First-principles data

1. Na2Pd(OH)6 (P-3): r2SCAN+rVV10 Bader partial charge averaged over Na sites 0.89 e, Bader partial charge averaged over Pd sites 1.53 e, Bader partial charge averaged over O sites -1.14 e, Bader partial charge averaged over H sites 0.59 e
2. Nb12GaSn3 (No. 47): r²SCAN principal EFG component V_zz at the Ga site -1.51 ×10²¹ V/m², asymmetry parameter of the electric field gradient at Ga 0.27, Ga quadrupolar coupling constant C_Q (absolute value) 6.25 MHz, highest Ga NQR frequency 3.17 MHz
3. Li3TlF6 (P31c): r2SCAN+rVV10 net magnetization 0.00 μB/atom
4. CaZrAs2 (R-3m): r²SCAN CIE 1976 lightness 69, CIELAB a* 8, b* value 16, CIELAB chroma C* 18
5. antimony(0001) coating on BaO-terminated barium titanate (001): r2SCAN+rVV10 with HSE06 band edges n-SBH 2.40 eV
6. Ca2BN2Cl (No. 62): r²SCAN C44 27.1 GPa, C55 24.5 GPa, C66 31.0 GPa
7. α-Al2O3 (R-3c), Cr on Al's site: HSE06 (remark: further charges may be stable) ZPL energy for hole capture by the -1 charge state 5.98 eV, d_FC (hole capture, initial charge state -1) 1.58 eV, mean phonon energy E_ph for capture of a hole by the -1 charge state 78 meV, lower bound on the Huang–Rhys factor S for hole capture in charge state -1 20.1, classical energy barrier for hole capture by multiphonon emission at charge -1 3.07 eV, free-to-bound emission peak (radiative hole capture, initial q = -1) 4.40 eV
8. Ga2GeTe4 (No. 82): r2SCAN+rVV10 splitting of the top two valence bands 1.38 eV
9. In2ZrBr2Cl4 (C2/m): r2SCAN+rVV10 shifted to the HSE06 gap refractive index in the long-wavelength limit 2.14, high-frequency dielectric constant 4.57, refractive index at a wavelength of 589 nm 2.25, birefringence Δn at long wavelengths 0.014, 589 nm birefringence 0.016, constringence 14
10. YCuO3 (Pbcm): r²SCAN distance between the nearest copper and oxygen atoms 1.80 Å, distance between the nearest yttrium and oxygen atoms 2.30 Å
11. C8H10N2O6 (P1), -2.4% uniaxial strain along [100]: LDA calculated E_g^dir 2.599 eV
12. CdZn2STe2 (No. 119), ε_[001] = +3%, uniaxial: GLLB-SC calculated E_g^dir 1.349 eV
13. LaNbS4 (No. 14): r2SCAN+rVV10 formation enthalpy -1.63 eV atom⁻¹
14. Tb5Ga2Bi2 (Cmce): PBEsol formation enthalpy -0.76 eV atom⁻¹
15. La3HgO (No. 74): r2SCAN+rVV10 shear modulus G 29 GPa, Young's modulus of elasticity 76 GPa
16. RbCd(CO3)F (P-6c2): r²SCAN root mean square atomic displacement (Rb, ∥ c, 298 K) 0.110 Å, 298 K rms displacement ⟨u_⊥c²⟩^(1/2) of rubidium atoms 0.135 Å, root mean square atomic displacement (Cd, ∥ c, 298 K) 0.094 Å, 298 K rms displacement ⟨u_⊥c²⟩^(1/2) of cadmium atoms 0.117 Å, root mean square atomic displacement (C, ∥ c, 298 K) 0.105 Å, 298 K rms displacement ⟨u_⊥c²⟩^(1/2) of carbon atoms 0.096 Å